[a model fitted to full electron-phonon transport (PBEsol, on bands fitted to HSE06's, with spin-orbit coupling)] BaSn3S4 (Pm): highest direction-averaged hole power factor (PF), modeled by a fit to full matrix elements = 5.6 μW/(cm K²)